According to r2SCAN+rVV10, monoclinic ordered P2Te1.5Se1.5 (Cm, No. 8) has a magnetic moment per atom of 0.00 μB per atom.